Computed values

Calculations on Cu5Ga4Zn (P4/mmm, tetragonal) with r²SCAN yield a density of 8.35 g/cm³, an energy above competing phases of 102 meV/atom, a cohesive energy of 3.25 eV/atom and a states at Fermi level of 0.29 per eV per atom.